Task: estimate the HSE06 + spin-orbit coupling result for electrons in BaHfSi3O9 [P-6c2].
Answer: thermopower at 900 K for a doping level of 1e+18 cm⁻³ -620 uV/K, thermopower at 900 K for a doping level of 1e+19 cm⁻³ -424 uV/K, thermopower at 900 K for a doping level of 1e+20 cm⁻³ -242 uV/K and thermopower at 900 K for a doping level of 1e+21 cm⁻³ -121 uV/K